{"compound": "monoclinic RhCrTe4", "space_group": "P2/m", "method": "r2SCAN+rVV10", "per-atom electron population of the occupied Te(5p) states": 4.2, "band center ε_5p − E_F of occupied Te states [eV]": -2.93}
{"compound": "La2Pt3AgAs4", "space_group": "P-4m2", "method": "r²SCAN", "per-atom electron population of the occupied Ag(4d) states": 9.6, "band center ε_4d − E_F of occupied Ag states [eV]": -5.50, "per-atom electron population of the occupied As(4s) states": 1.6, "band center ε_4s − E_F of occupied As states [eV]": -11.79, "per-atom electron population of the occupied As(4p) states": 3.6, "band center ε_4p − E_F of occupied As states [eV]": -4.33}
{"compound": "orthorhombic La2Ge5", "space_group": "Cmmm", "method": "r²SCAN", "per-atom electron population of the occupied Ge(4p) states": 2.6, "band center ε_4p − E_F of occupied Ge states [eV]": -2.79}
{"compound": "Ni7Sb3", "space_group": "C2/m", "method": "r²SCAN", "per-atom electron population of the occupied Ni(3d) states": 9.0, "band center ε_3d − E_F of occupied Ni states [eV]": -1.97, "per-atom electron population of the occupied Sb(5s) states": 1.6, "band center ε_5s − E_F of occupied Sb states [eV]": -10.82, "per-atom electron population of the occupied Sb(5p) states": 3.6, "band center ε_5p − E_F of occupied Sb states [eV]": -5.11}
{"compound": "triclinic (C4H6O2N2)(C4H4O4)", "space_group": "P-1", "method": "r2SCAN+rVV10", "per-atom electron population of the occupied C(2p) states": 2.4, "VBM-referenced center of mass of the occupied C 2p partial DOS [eV]": -5.21, "per-atom electron population of the occupied H(1s) states": 0.6, "VBM-referenced center of mass of the occupied H 1s partial DOS [eV]": -5.74, "per-atom electron population of the occupied O(2p) states": 4.7, "VBM-referenced center of mass of the occupied O 2p partial DOS [eV]": -3.23}
{"compound": "tetragonal Bi2RuNiZr2", "space_group": "I-42d", "method": "r²SCAN", "per-atom electron population of the occupied Zr(4d) states": 3.0, "VBM-referenced center of mass of the occupied Zr 4d partial DOS [eV]": -2.02, "per-atom electron population of the occupied Ni(3d) states": 8.9, "VBM-referenced center of mass of the occupied Ni 3d partial DOS [eV]": -2.10, "per-atom electron population of the occupied Ru(4d) states": 7.6, "VBM-referenced center of mass of the occupied Ru 4d partial DOS [eV]": -1.93}
{"compound": "orthorhombic Cs3Br2Cl", "space_group": "Immm", "method": "r2SCAN+rVV10", "per-atom electron population of the occupied Cs(5p) states": 6.0, "VBM-referenced center of mass of the occupied Cs 5p partial DOS [eV]": -6.22, "per-atom electron population of the occupied Br(4p) states": 5.8, "VBM-referenced center of mass of the occupied Br 4p partial DOS [eV]": -0.27, "per-atom electron population of the occupied Cl(3p) states": 5.8, "VBM-referenced center of mass of the occupied Cl 3p partial DOS [eV]": -0.61}
{"compound": "Y6SbTe5", "space_group": "C2/m", "method": "r2SCAN+rVV10", "per-atom electron population of the occupied Y(4d) states": 2.2, "per-atom electron population of the occupied Sb(5s) states": 1.5, "band center ε_5s − E_F of occupied Sb states [eV]": -10.28, "per-atom electron population of the occupied Sb(5p) states": 3.9, "band center ε_5p − E_F of occupied Sb states [eV]": -3.30, "per-atom electron population of the occupied Te(5s) states": 1.6}
{"compound": "TaV4B6", "space_group": "Cmmm", "method": "r²SCAN", "per-atom electron population of the occupied Ta(5d) states": 4.0, "band center ε_5d − E_F of occupied Ta states [eV]": -4.92, "per-atom electron population of the occupied V(3d) states": 3.9, "band center ε_3d − E_F of occupied V states [eV]": -2.64, "per-atom electron population of the occupied B(2p) states": 2.6, "band center ε_2p − E_F of occupied B states [eV]": -5.21}
{"compound": "orthorhombic AuSrAs2", "space_group": "Cmcm", "method": "r²SCAN", "per-atom electron population of the occupied Au(5d) states": 9.6, "band center ε_5d − E_F of occupied Au states [eV]": -5.08, "per-atom electron population of the occupied As(4s) states": 1.8, "band center ε_4s − E_F of occupied As states [eV]": -10.99, "per-atom electron population of the occupied As(4p) states": 3.9, "band center ε_4p − E_F of occupied As states [eV]": -3.26}
{"compound": "orthorhombic Au2Rh2Sr3Ge4", "space_group": "Immm", "method": "r²SCAN", "per-atom electron population of the occupied Rh(4d) states": 8.5, "band center ε_4d − E_F of occupied Rh states [eV]": -2.98, "per-atom electron population of the occupied Au(5d) states": 9.7, "band center ε_5d − E_F of occupied Au states [eV]": -5.20, "per-atom electron population of the occupied Ge(4s) states": 1.5, "band center ε_4s − E_F of occupied Ge states [eV]": -9.01}
{"compound": "Sc8GeAs3Te4", "space_group": "R-3m", "method": "r²SCAN", "per-atom electron population of the occupied Sc(3d) states": 1.8, "band center ε_3d − E_F of occupied Sc states [eV]": -2.85, "per-atom electron population of the occupied Ge(4s) states": 1.4, "band center ε_4s − E_F of occupied Ge states [eV]": -8.79, "per-atom electron population of the occupied Ge(4p) states": 3.5, "band center ε_4p − E_F of occupied Ge states [eV]": -2.26}